First-principles data

AlIn<sub>2</sub>B<sub>2</sub>N<sub>5</sub> [Cm] | r2SCAN | unit-cell volume (Z = 2) 201.0 Å³
Cd<sub>2</sub>Cs<sub>2</sub>I<sub>5</sub>Br [I4/mmm] | r2SCAN | unit-cell volume 826.7 Å³ | number of formula units Z 2 | volume per atom 41.33 Å³
Ta<sub>2</sub>NiO<sub>6</sub> [P4<sub>2</sub>/mnm] | PBE+D3 | unit-cell volume 205.0 Å³ | number of formula units Z 2 | volume per atom 11.39 Å³
ZnCd<sub>3</sub>Te<sub>4</sub> [R3m] | PBEsol | unit-cell volume (hexagonal axes) 784.5 Å³ | number of formula units Z 3 | volume per atom 32.69 Å³
CdNi<sub>6</sub>Pr<sub>12</sub> [Im-3] | r2SCAN+rVV10 | unit-cell volume 1013 Å³ | number of formula units Z 2
Cd<sub>5</sub>S<sub>2</sub>SeTe<sub>2</sub> [Cm] | PBEsol | unit-cell volume 579.0 Å³ | number of formula units Z 2
Pd<sub>2</sub>TiZr [P4/mmm] | r2SCAN | unit-cell volume (4 atoms) 68.09 Å³
In<sub>3</sub>ScN<sub>4</sub> [P-43m] | HSE06 | unit-cell volume 121.5 Å³ | number of formula units Z 1
BiAgSBr<sub>2</sub> [Cmcm] | r2SCAN+rVV10 | unit-cell volume (Z = 4) 516.2 Å³
Pb<sub>3</sub>S<sub>2</sub>Te [C2/c] | PET-OMat-S (machine-learned potential) | unit-cell volume 716.3 Å³ | number of atoms in the cell 24
In2PAs [P-4m2] | GFN1-xTB (tight binding) | unit-cell volume 109.0 Å³ | number of formula units Z 1 | volume per atom 27.25 Å³
BeNa<sub>2</sub>Te<sub>2</sub> [Ibam] | r2SCAN+rVV10 | unit-cell volume 520.4 Å³ | number of atoms in the cell 20
Cd<sub>3</sub>Sb<sub>5</sub>O<sub>14</sub> [P1] | r2SCAN | unit-cell volume (22 atoms) 285.1 Å³
hcp Zr | PBEsol | unit-cell volume 44.75 Å³ | number of atoms in the cell 2
Bi<sub>2</sub>MnCa [P4/nmm] | r2SCAN | unit-cell volume (Z = 2) 226.4 Å³
tetragonal GaAgS<sub>2</sub> | HSE06 | unit-cell volume 348.3 Å³ | number of atoms in the cell 16
hcp Hf | PBEsol, at 300 K with vibrations, on the crystal relaxed again in that | unit-cell volume (2 atoms) 43.48 Å³
Ti<sub>2</sub>GeN [P6<sub>3</sub>/mmc] | r2SCAN | unit-cell volume (8 atoms) 101.9 Å³
Ni<sub>5</sub>Co<sub>2</sub>Fe<sub>5</sub> [C2/m] | r2SCAN | unit-cell volume 267.9 Å³ | number of formula units Z 2 | volume per atom 11.16 Å³
Bi<sub>2</sub>CsF<sub>7</sub> [Cmmm] | HSE06 | unit-cell volume 398.2 Å³ | number of formula units Z 2 | volume per atom 19.91 Å³
Hf3ZrCo2 [Fmm2] | r2SCAN | unit-cell volume (24 atoms) 434.4 Å³ | volume per atom 18.10 Å³
SiGeO<sub>4</sub> [I4<sub>1</sub>md] | rigid-ion Morse (force field) | unit-cell volume 213.5 Å³ | number of formula units Z 4 | volume per atom 8.894 Å³
AgRbPo [P4/nmm] | PBEsol+D3(BJ)-ATM+SOC | unit-cell volume (6 atoms) 190.3 Å³ | volume per atom 31.71 Å³
Al<sub>3</sub>GaN<sub>3</sub>As [P3m1] | HSE12s | unit-cell volume (8 atoms) 103.9 Å³